RbMnIO6 (space group P312); Boltzmann equation in r²SCAN+U; r2SCAN+U coherence fraction κ$_{C}$/(κ$_{P}$ + κ$_{C}$) at 300 K: 1.74 %; mean relative phonon linewidth at 300 K (r2SCAN+U): 1.0 %